Simulation summary

Calculations on ScNi2Al5 (Immm) with r²SCAN yield a Sc 3d PDOS at E$_{F}$ (states/eV/Sc atom) of 0.53, a Ni 3d PDOS at E$_{F}$ (states/eV/Ni atom) of 0.26 and an Al 3p PDOS at E$_{F}$ (states/eV/Al atom) of 0.19.
Calculations on ZrRh2IrB (P4/mmm) with r²SCAN yield a Zr 4d PDOS at E$_{F}$ (states/eV/Zr atom) of 0.002, a Rh 4d PDOS at E$_{F}$ (states/eV/Rh atom) of 0.040, an Ir 5d PDOS at E$_{F}$ (states/eV/Ir atom) of 0.061 and a B 2p PDOS at E$_{F}$ (states/eV/B atom) of 0.004.
Calculations on NiTaCsS$_{3}$ (P2$_{1}$/m) with r²SCAN yield a Ni 3d PDOS at E$_{F}$ (states/eV/Ni atom) of 0.22, a Ta 5d PDOS at E$_{F}$ (states/eV/Ta atom) of 0.13 and a S 3p PDOS at E$_{F}$ (states/eV/S atom) of 0.040.
With r²SCAN, we obtain for PtRh$_{3}$Ru$_{2}$ (Cmcm) a Ru 4d PDOS at E$_{F}$ (states/eV/Ru atom) of 1.12, a Rh 4d PDOS at E$_{F}$ (states/eV/Rh atom) of 1.07 and a Pt 5d PDOS at E$_{F}$ (states/eV/Pt atom) of 0.71.
Calculations on SrIrBN (P4/nmm) with r²SCAN yield a Sr 4d PDOS at E$_{F}$ (states/eV/Sr atom) of 0.047, an Ir 5d PDOS at E$_{F}$ (states/eV/Ir atom) of 1.17, a B 2p PDOS at E$_{F}$ (states/eV/B atom) of 0.062 and a N 2p PDOS at E$_{F}$ (states/eV/N atom) of 0.15.
With r²SCAN, we obtain for Zr2Ti3Al (P-62c) a Zr 4d PDOS at E$_{F}$ (states/eV/Zr atom) of 0.86, a Ti 3d PDOS at E$_{F}$ (states/eV/Ti atom) of 1.12 and an Al 3p PDOS at E$_{F}$ (states/eV/Al atom) of 0.39.
Calculations on AlAg$_{3}$Y$_{4}$ (Pmm2) with r²SCAN yield an Y 4d PDOS at E$_{F}$ (states/eV/Y atom) of 1.15, an Ag 4d PDOS at E$_{F}$ (states/eV/Ag atom) of 0.050 and an Al 3p PDOS at E$_{F}$ (states/eV/Al atom) of 0.67.
With r²SCAN, we obtain for Sr2AgAu4Si3 (P-4m2) a Sr 4d PDOS at E$_{F}$ (states/eV/Sr atom) of 0.33, an Ag 4d PDOS at E$_{F}$ (states/eV/Ag atom) of 0.044, an Au 5d PDOS at E$_{F}$ (states/eV/Au atom) of 0.11 and a Si 3p PDOS at E$_{F}$ (states/eV/Si atom) of 0.48.
With r²SCAN, we obtain for InPd$_{2}$La$_{6}$ (Immm) a La 5d PDOS at E$_{F}$ (states/eV/La atom) of 0.90, a La 4f PDOS at E$_{F}$ (states/eV/La atom) of 0.097, a Pd 4d PDOS at E$_{F}$ (states/eV/Pd atom) of 0.11, an In 5s PDOS at E$_{F}$ (states/eV/In atom) of 0.050 and an In 5p PDOS at E$_{F}$ (states/eV/In atom) of 0.31.
With r²SCAN, we obtain for VFe2Pd8 (C2/m) a V 3d PDOS at E$_{F}$ (states/eV/V atom) of 1.56, a Fe 3d PDOS at E$_{F}$ (states/eV/Fe atom) of 0.70 and a Pd 4d PDOS at E$_{F}$ (states/eV/Pd atom) of 0.32.
With r²SCAN, we obtain for In$_{2}$BaGe$_{2}$ (Pnma) a Ba 5d PDOS at E$_{F}$ (states/eV/Ba atom) of 0.055, an In 5s PDOS at E$_{F}$ (states/eV/In atom) of 0.020, an In 5p PDOS at E$_{F}$ (states/eV/In atom) of 0.034, a Ge 4s PDOS at E$_{F}$ (states/eV/Ge atom) of 0.012 and a Ge 4p PDOS at E$_{F}$ (states/eV/Ge atom) of 0.11.
Calculations on TaTiS$_{3}$ (P2$_{1}$/m) with r²SCAN yield a Ti 3d PDOS at E$_{F}$ (states/eV/Ti atom) of 0.97, a Ta 5d PDOS at E$_{F}$ (states/eV/Ta atom) of 0.65 and a S 3p PDOS at E$_{F}$ (states/eV/S atom) of 0.095.
Calculations on Tb$_{3}$SiBr$_{3}$ (I4$_{1}$32) with r2SCAN+rVV10 yield a Tb 5d PDOS at E$_{F}$ (states/eV/Tb atom) of 0.63, a Si 3p PDOS at E$_{F}$ (states/eV/Si atom) of 0.052 and a Br 4p PDOS at E$_{F}$ (states/eV/Br atom) of 0.033.
With r²SCAN, we obtain for AlBe$_{3}$Ta$_{2}$ (P6$_{3}$/mmc) a Ta 5d PDOS at E$_{F}$ (states/eV/Ta atom) of 1.11 and an Al 3p PDOS at E$_{F}$ (states/eV/Al atom) of 0.098.
With r2SCAN+rVV10, we obtain for 1T-Nb2CS2 (P-3m1) a Nb 4d PDOS at E$_{F}$ (states/eV/Nb atom) of 0.39, a C 2p PDOS at E$_{F}$ (states/eV/C atom) of 0.13 and a S 3p PDOS at E$_{F}$ (states/eV/S atom) of 0.25.
Calculations on IrCoY$_{4}$ (C2/c) with r²SCAN yield an Y 4d PDOS at E$_{F}$ (states/eV/Y atom) of 0.55, a Co 3d PDOS at E$_{F}$ (states/eV/Co atom) of 0.32 and an Ir 5d PDOS at E$_{F}$ (states/eV/Ir atom) of 0.14.
With r2SCAN+rVV10, we obtain for Sn$_{2}$PbSe$_{3}$ (P$\bar{3}$m1) a Pb 6s PDOS at E$_{F}$ (states/eV/Pb atom) of 0.001, a Pb 6p PDOS at E$_{F}$ (states/eV/Pb atom) of 0.008, a Sn 5s PDOS at E$_{F}$ (states/eV/Sn atom) of 0.002, a Sn 5p PDOS at E$_{F}$ (states/eV/Sn atom) of 0.007 and a Se 4p PDOS at E$_{F}$ (states/eV/Se atom) of 0.004.
Calculations on HgAg$_{2}$F$_{5}$ (C2/c) with r²SCAN yield an Ag 4d PDOS at E$_{F}$ (states/eV/Ag atom) of 0.29, a Hg 5d PDOS at E$_{F}$ (states/eV/Hg atom) of 0.003 and a F 2p PDOS at E$_{F}$ (states/eV/F atom) of 0.053.
With r²SCAN, we obtain for Sn$_{2}$PtIr (P$\bar{3}$m1) an Ir 5d PDOS at E$_{F}$ (states/eV/Ir atom) of 0.42, a Pt 5d PDOS at E$_{F}$ (states/eV/Pt atom) of 0.20, a Sn 5s PDOS at E$_{F}$ (states/eV/Sn atom) of 0.055 and a Sn 5p PDOS at E$_{F}$ (states/eV/Sn atom) of 0.32.
With r2SCAN+rVV10, we obtain for Bi$_{2}$La$_{3}$Se (Immm) a La 5d PDOS at E$_{F}$ (states/eV/La atom) of 0.52, a La 4f PDOS at E$_{F}$ (states/eV/La atom) of 0.095, a Bi 6s PDOS at E$_{F}$ (states/eV/Bi atom) of 0.002, a Bi 6p PDOS at E$_{F}$ (states/eV/Bi atom) of 0.089 and a Se 4p PDOS at E$_{F}$ (states/eV/Se atom) of 0.037.
Calculations on Al$_{4}$Ga$_{3}$Zn$_{2}$ (C2/m) with r²SCAN yield a Zn 3d PDOS at E$_{F}$ (states/eV/Zn atom) of 0.014, a Ga 4s PDOS at E$_{F}$ (states/eV/Ga atom) of 0.11, a Ga 4p PDOS at E$_{F}$ (states/eV/Ga atom) of 0.26 and an Al 3p PDOS at E$_{F}$ (states/eV/Al atom) of 0.24.
With r²SCAN, we obtain for Al$_{2}$Pd$_{3}$Y (P6$_{3}$/mmc) an Y 4d PDOS at E$_{F}$ (states/eV/Y atom) of 0.60, a Pd 4d PDOS at E$_{F}$ (states/eV/Pd atom) of 0.18 and an Al 3p PDOS at E$_{F}$ (states/eV/Al atom) of 0.34.
Calculations on Al$_{2}$Pd$_{3}$Sc (P4/mmm) with r²SCAN yield a Sc 3d PDOS at E$_{F}$ (states/eV/Sc atom) of 0.69, a Pd 4d PDOS at E$_{F}$ (states/eV/Pd atom) of 0.21 and an Al 3p PDOS at E$_{F}$ (states/eV/Al atom) of 0.25.
Calculations on IrNi$_{14}$Fe (Amm2) with r²SCAN yield a Fe 3d PDOS at E$_{F}$ (states/eV/Fe atom) of 0.46, a Ni 3d PDOS at E$_{F}$ (states/eV/Ni atom) of 0.99 and an Ir 5d PDOS at E$_{F}$ (states/eV/Ir atom) of 0.59.